First-principles data

[r2SCAN meta-GGA] LaIn2BiTe4 [P2/m, monoclinic]: average nearest-neighbor distance around Te (CN = 6) = 3.302 Å